## LiAg2RuF8 [P2/m]
r²SCAN results
magnetic moment: 3.0 μB per formula unit

## Rb2AgF5 [P4/mmm]
r²SCAN results
magnetic moment: 0.00 μB/formula unit

## colquiriite-type LiCaCrF6
PBE+U results
magnetic moment: 3.00 μB/formula unit

## Mn5CdSe [P4/mmm]
GGA-PBEsol results
magnetic moment: 0.00 μB/formula unit

## dinickel nitride [P4/mmm]
r²SCAN results
magnetic moment: 0.00 μB per formula unit

## Eu2BiO [I4/mcm]
r2SCAN+rVV10 results
net moment m per formula unit: 13.87 μB

## InAl2N3 [Cmc2_1]
HSE results
net moment per formula unit: 0.00 μB

## Cs2PbCdO4 [I-4]
r²SCAN results
total magnetic moment: 0.00 μB/formula unit

## KCuAsCl6 [C2]
r2SCAN+rVV10 results
net magnetic moment: 0.00 μB/formula unit

## NdScNi4 [F-43m]
r²SCAN results
remark: 4f moments left out
total spin moment: 0.00 μB per formula unit

## barium zincate [Fd-3m]
r2SCANh results
total magnetic moment per formula unit: 0.00 μB

## CeFe4Al8 [I4/mmm]
GGA-PBE results
magnetic moment per formula unit: 0.00 μB

## CaLa2B2N4 [Immm]
r²SCAN results
total spin moment: 0.00 μB/formula unit

## 2H-NaTaS2
r²SCAN results
net moment m per formula unit: 0.00 μB

## Heusler MnFe2Ge
GGA-PBEsol results
remark: not the ground state
total magnetic moment: 3.01 μB per formula unit

## Pb18Ti5TeO36 [Cm]
r2SCAN+rVV10 results
total magnetic moment per formula unit: 0.00 μB

## lithium ferrite [Imma]
r2SCAN+U results
magnetic moment: 5.00 μB per formula unit

## LiTiPd2 [Fm-3m]
GGA-PBEsol results
total magnetic moment: 0.00 μB/formula unit

## Ca4SiN4 [P2_1/c]
r²SCAN results
total spin moment: 0.00 μB/formula unit

## CsBa2Ga2F11 [I4/mmm]
r²SCAN results
magnetic moment per formula unit: 0.00 μB

## Lu2RuPd [Fm-3m]
r²SCAN results
magnetic moment per formula unit: 0.00 μB

## CaFe2O4-type NaRh2O4
r²SCAN results
remark: the magnetic order is undecided
magnetic moment: 0.99 μB/formula unit

## PdNi2 [P-3m1]
rSCAN results
magnetic moment: 1.86 μB per formula unit

## Ag5Al2F12 [C2/m]
r²SCAN results
total spin moment: 0.00 μB/formula unit

## Ta4Mo3Te14 [P-62c]
r2SCAN+rVV10 results
net moment: 0.00 μB/formula unit

## PtB5P7O26 [P2]
r²SCAN results
net moment: 0.00 μB/formula unit

## cubic Laves phase NbCr2
revTPSS results
magnetic moment per formula unit: 0.00 μB

## K2ZrGe2O7 [C2/c]
r²SCAN results
total magnetic moment: 0.00 μB per formula unit

## thallium(I) oxide [R-3m]
optB86b-vdW results
magnetic moment: 0.00 μB per formula unit

## LiCl3·2H2O [P1]
r2SCAN+rVV10 results
total magnetic moment: 0.00 μB per formula unit

## Ru4FeGa5 [P4/mmm]
MGGAC results
remark: doubtful; another spin order may be lower
magnetic moment: 2.61 μB/formula unit

## KFeAlH6 [P312]
r²SCAN results
total spin moment: 0.00 μB per formula unit